Q: What does r²SCAN give for ordered In0.5Ga0.5Sb (No. 26)?
A: The enthalpy of formation is -0.21 eV/atom.

Task: estimate the RS-DDH result for BaPbSe2 (No. 166).
Answer: calculated bandgap 2.25 eV

Q: What does r²SCAN+U give for MgMn6(PO4)6 (No. 1)?
A: The Vzz(Mg) is 1.62 ×10²¹ V/m², the EFG asymmetry (Mg) is 0.51, the Mg NQCC (absolute value) is 7.81 MHz and the maximum magnesium nuclear quadrupole resonance (NQR) frequency is 2.24 MHz.

Q: What does r²SCAN+rVV10 give for ordered NiTeBr0.5Cl0.5 (No. 25)?
A: The net magnetization is 0.02 μB per atom.